| Crystal | Symmetry | Case | Method | Result |
|---|---|---|---|---|
| Nb2Co2InBi | I-42d | - | DFT-r2SCAN | shear modulus 71.6 GPa; Young's modulus 186 GPa; Poisson ratio 0.30; density 9.70 g/cm³; hydrostatic bulk modulus 156 GPa; universal anisotropy index 0.40 |
| Ca4P2Se | Fd-3m | holes | r2SCAN + SOC | Seebeck coefficient at 300 K (doping 1e+18 per cm³) 826 μV/K; Seebeck coefficient at 300 K (doping 1e+19 per cm³) 628 μV/K; Seebeck coefficient at 300 K (doping 1e+20 per cm³) 429 μV/K; Seebeck coefficient at 300 K (doping 1e+21 per cm³) 228 μV/K |